{"formula": "LiFeS2O8", "sg": "C2/m", "xc": "PBE+U", "remark": "another spin order may be lower", "magnetic moment per formula unit [μB]": 5.00}
{"formula": "Li8Mn2ON4", "sg": "#87", "xc": "r2SCAN+rVV10", "magnetic moment per formula unit [μB]": 0.00}
{"formula": "Tb3Pd4As4", "sg": "#71", "xc": "DFT (r2SCAN)", "remark": "4f moments left out", "magnetic moment per formula unit [μB]": 0.00}
{"formula": "Be3MnCoZn3", "sg": "#115", "xc": "DFT (LDA)", "remark": "another spin order may be lower", "magnetic moment per formula unit [μB]": 1.60}
{"formula": "RaGe2Br6", "sg": "#155", "xc": "r2SCAN+rVV10", "magnetic moment per formula unit [μB]": 0.00}
{"formula": "CeNF", "sg": "#129", "xc": "DFT (r2SCAN)", "magnetic moment per formula unit [μB]": 0.00}
{"formula": "VPtS2Se2", "sg": "#164", "xc": "WC", "remark": "another spin order may be lower", "magnetic moment per formula unit [μB]": 1.27}
{"formula": "MoWO4", "sg": "#123", "xc": "HISS", "remark": "another spin order may be lower", "magnetic moment per formula unit [μB]": 4.00}
{"formula": "TiAu2Al", "sg": "#123", "xc": "DFT-PBEsol", "magnetic moment per formula unit [μB]": 0.79}
{"formula": "Ti3SnC", "sg": "#221", "xc": "DFT (r2SCAN)", "magnetic moment per formula unit [μB]": 0.00}
{"formula": "LiIrF6", "sg": "#166", "xc": "hybrid DFT (HSE06)", "remark": "another spin order may be lower", "magnetic moment per formula unit [μB]": 2.0}
{"formula": "MoFeCo4Ga2", "sg": "I41/amd", "xc": "DFT (r2SCAN)", "magnetic moment per formula unit [μB]": 8.0}
{"formula": "Co3PtMn4", "sg": "#229", "xc": "DFT (LDA)", "remark": "another spin order may be lower", "magnetic moment per formula unit [μB]": 16.59}
{"formula": "Ti4C", "sg": "#166", "xc": "DFT (r2SCAN)", "magnetic moment per formula unit [μB]": 0.00}
{"formula": "Hf7N8", "sg": "#225", "xc": "DFT (r2SCAN)", "magnetic moment per formula unit [μB]": 0.00}
{"formula": "Cs2SrPuCl6", "sg": "#59", "xc": "r2SCAN+U", "magnetic moment per formula unit [μB]": 6.0}